First-principles data

At the r2SCAN+rVV10 level, Cd3Cl8Sr (space group R-3m, No. 166) shows an energy above hull of 48 meV/atom, a cohesive energy of 3.13 eV/atom and a density of 3.74 g/cm³.
At the r2SCAN+rVV10 level, ordered SrI0.5Br1.5 (space group R-3m, No. 166) shows an energy above hull of 66 meV/atom, a cohesive energy of 3.88 eV/atom, a density of 3.87 g/cm³ and a formation energy with spin-orbit coupling of -2.245 eV/atom.
According to r2SCAN+rVV10, As2Cs2InLi (space group Ibam, No. 72) has an energy above hull of 8 meV/atom, a cohesive energy of 2.71 eV/atom and a density of 4.85 g/cm³.
According to r2SCAN meta-GGA, InNbO4 (space group Pnc2, No. 30) has an energy above hull of 24 meV/atom, a cohesive energy of 5.85 eV/atom and a density of 6.19 g/cm³.
At the r2SCAN+rVV10 level, Cs3Ca2Br7 (space group I4/mmm) shows an energy above hull of 3 meV/atom, a cohesive energy of 3.65 eV/atom and a density of 3.74 g/cm³.
At the r2SCAN meta-GGA level, Be3Cd4O12SeSi3 (space group P-43n, No. 218) shows an energy above hull of 0.0 meV/atom, a cohesive energy of 5.30 eV/atom and a density of 4.47 g/cm³.
According to r2SCAN+rVV10, MgCd2ZnSe4 (space group I-4) has an energy above hull of 12 meV/atom, a cohesive energy of 3.05 eV/atom and a density of 5.00 g/cm³.
According to r2SCAN meta-GGA, AuCa2LiN2 (space group P42/mnm, No. 136) has an energy above hull of 0.0 meV/atom, a cohesive energy of 3.88 eV/atom, a density of 5.35 g/cm³ and a formation energy with spin-orbit coupling of -0.765 eV/atom.
According to r2SCAN+rVV10, As2BaGa (space group C2/c, No. 15) has an energy above hull of 96 meV/atom, a cohesive energy of 3.66 eV/atom and a density of 5.37 g/cm³.
At the r2SCAN meta-GGA level, AgCuF3 (space group P-1, No. 2) shows an energy above hull of 0.0 meV/atom, a cohesive energy of 3.46 eV/atom and a density of 6.11 g/cm³.
At the r2SCAN+rVV10 level, F8Hg2K (space group C2/m, No. 12) shows an energy above hull of 63 meV/atom, a cohesive energy of 2.38 eV/atom, a density of 5.32 g/cm³ and a formation energy with spin-orbit coupling of -1.532 eV/atom.
At the r2SCAN+rVV10 level, AcClS (space group P21/c, No. 14) shows an energy above hull of 21 meV/atom, a cohesive energy of 5.46 eV/atom, a density of 5.20 g/cm³ and a formation energy with spin-orbit coupling of -2.709 eV/atom.